{"compound": "ScAl3C3", "space_group": "P6_3/mmc", "method": "r²SCAN", "total magnetic moment [μB per formula unit]": 0.00}
{"compound": "Cu2FeCl4", "space_group": "I-42m", "method": "r²SCAN", "total magnetic moment [μB per formula unit]": 0.00}
{"compound": "ThCr2Si2-type BaRh2As2", "method": "GGA-PBE", "total magnetic moment [μB per formula unit]": 0.00}
{"compound": "MnFeCo20Ni2", "space_group": "Amm2", "method": "HSEsol", "remark": "doubtful: the result may owe much to the strain of another method's geometry; another spin order may be lower", "total magnetic moment [μB per formula unit]": 44.08}
{"compound": "HgVC4N4S4", "space_group": "I-4", "method": "GGA-PBEsol", "remark": "another spin order may be lower", "total magnetic moment [μB per formula unit]": 1.00}
{"compound": "MgCrTi(PO4)3", "space_group": "R3c", "method": "r2SCAN+U+rVV10", "remark": "the magnetic order is undecided", "total magnetic moment [μB per formula unit]": 3.00}
{"compound": "Sr3Y2Si3", "space_group": "Fmm2", "method": "r²SCAN", "total magnetic moment [μB per formula unit]": 0.00}
{"compound": "NiPt3Be2", "space_group": "P4/mmm", "method": "r²SCAN", "total magnetic moment [μB per formula unit]": 0.00}
{"compound": "RuMnO4", "space_group": "Cmmm", "method": "r²SCAN", "remark": "doubtful", "total magnetic moment [μB per formula unit]": 1.06}
{"compound": "orthorhombic GeS", "space_group": "Pnma", "method": "r2SCAN+D3", "total magnetic moment [μB per formula unit]": 0.00}
{"compound": "ZrCoNi2P", "space_group": "Pmmn", "method": "r2SCAN+rVV10", "remark": "the magnetic order is undecided", "total magnetic moment [μB per formula unit]": 2.39}
{"compound": "HfPd6Pb", "space_group": "P4/mmm", "method": "r²SCAN", "total magnetic moment [μB per formula unit]": 0.00}